DFT results

Pd2Au5In4 [P2/m] / DFT-r2SCAN / imaginary part of the interband dielectric function at 0.5 eV 87 / imaginary part of the interband dielectric function at 0.75 eV 102 / imaginary part of the interband dielectric function at 1 eV 63 / imaginary part of the interband dielectric function at 1.25 eV 43 / imaginary part of the interband dielectric function at 1.5 eV 30 / imaginary part of the interband dielectric function at 2 eV 14
ScIr4Ge2 [P42/mnm] / DFT-r2SCAN / imaginary part of the interband dielectric function at 0.5 eV 30 / imaginary part of the interband dielectric function at 0.75 eV 28 / imaginary part of the interband dielectric function at 1 eV 22 / imaginary part of the interband dielectric function at 1.25 eV 31 / imaginary part of the interband dielectric function at 1.5 eV 30 / imaginary part of the interband dielectric function at 2 eV 28
tetragonal TiRh₅In₄ [P4/mmm] / DFT-r2SCAN / imaginary part of the interband dielectric function at 0.5 eV 50 / imaginary part of the interband dielectric function at 0.75 eV 45 / imaginary part of the interband dielectric function at 1 eV 30 / imaginary part of the interband dielectric function at 1.25 eV 23 / imaginary part of the interband dielectric function at 1.5 eV 19 / imaginary part of the interband dielectric function at 2 eV 17
monoclinic Sc₄NiGa [P2₁/m] / DFT-r2SCAN / imaginary part of the interband dielectric function at 3 eV 13 / imaginary part of the interband dielectric function at 5 eV 7.0
tetragonal Pd₄Pt₄Au [I4/mmm] / DFT-r2SCAN / imaginary part of the interband dielectric function at 0.5 eV 108 / imaginary part of the interband dielectric function at 0.75 eV 62 / imaginary part of the interband dielectric function at 1 eV 46 / imaginary part of the interband dielectric function at 1.25 eV 36 / imaginary part of the interband dielectric function at 1.5 eV 28 / imaginary part of the interband dielectric function at 2 eV 19
hexagonal Y₃Rh₉Si₂Bi₃ [P6̄2m] / DFT-r2SCAN / imaginary part of the interband dielectric function at 3 eV 12 / imaginary part of the interband dielectric function at 5 eV 11
tetragonal Ba₂Ag₃InGa₄ [P4̄m2] / DFT-r2SCAN / imaginary part of the interband dielectric function at 0.5 eV 77 / imaginary part of the interband dielectric function at 0.75 eV 43 / imaginary part of the interband dielectric function at 1 eV 32 / imaginary part of the interband dielectric function at 1.25 eV 26 / imaginary part of the interband dielectric function at 1.5 eV 20 / imaginary part of the interband dielectric function at 2 eV 14
tetragonal BaCuZnSi₂ [I4̄m2] / DFT-r2SCAN / imaginary part of the interband dielectric function at 3 eV 16 / imaginary part of the interband dielectric function at 5 eV 8.3